First-principles data

Q: What does HSE06 hybrid DFT give for a H interstitial defect in InLaSrO4 (space group Pca2_1)?
A: The transition level above valence band (+1/-1) is 3.21 eV and the transition level below conduction band (+1/-1) is 1.10 eV.

Q: What does r2SCAN meta-GGA give for S incorporated on the O sublattice adjacent to C incorporated on the O sublattice in low quartz (SiO2) (remark: the host may rearrange around C_O–S_O(+2))?
A: The transition level above valence band (+2/+1) is 0.93 eV.